DFT results

With DFT-r2SCAN, we obtain for LiBiPd2O4 (P4/nmm) a crystallographic density D_x of 7.86 g/cc, a decomposition energy (negative if stable) of -53 meV/atom and an E_coh of 4.08 eV atom⁻¹. With DFT-PBEsol, we obtain for tetragonal ThCuGa intermetallic (I4₁md) a crystallographic density D_x of 9.85 g/cc and a DOS at the Fermi level of 1.14 per eV per atom. With DFT-r2SCAN, we obtain for hexagonal titanium aluminum boride (TiAlB₄) (P6/mmm) a crystallographic density D_x of 3.84 g/cc, an E_coh of 6.03 eV atom⁻¹ and a DOS at the Fermi level of 0.279 per eV per atom. Calculations on tetragonal Gd₃Ag₇In₂ intermetallic (I4/mmm) with DFT-r2SCAN yield a crystallographic density D_x of 9.52 g/cc, a decomposition energy (negative if stable) of 21 meV/atom, an E_coh of 3.38 eV atom⁻¹ and a DOS at the Fermi level of 0.39 per eV per atom. Calculations on monoclinic BiMgS₂Br (C2/m) with DFT-r2SCAN yield a crystallographic density D_x of 5.20 g/cc, a decomposition energy (negative if stable) of -24 meV/atom and an E_coh of 3.33 eV atom⁻¹. With r2SCAN+rVV10, we obtain for Tl2PbHgSe4 (I222) a crystallographic density D_x of 8.92 g/cc, a decomposition energy (negative if stable) of 74 meV/atom and an E_coh of 2.76 eV atom⁻¹. Calculations on cubic lanthanum iridium phosphide (LaIrP) (P2₁3) with DFT-r2SCAN yield a crystallographic density D_x of 9.58 g/cc, a decomposition energy (negative if stable) of -42 meV/atom, an E_coh of 6.17 eV atom⁻¹ and a DOS at the Fermi level of 0.43 per eV per atom. Calculations on triclinic copper cobalt oxide (Cu₄Co₅O₉) (P1) with r2SCAN+U yield a crystallographic density D_x of 6.50 g/cc and a decomposition energy (negative if stable) of 72 meV/atom.